Calculated properties

We ran r2SCAN on InIr2RhMg2Y3 [Amm2, No. 38] and found that its K_0 is 101 GPa.
When Ga3Ba2Si [Fmmm, No. 69] is calculated with r2SCAN, the K_0 is 47 GPa.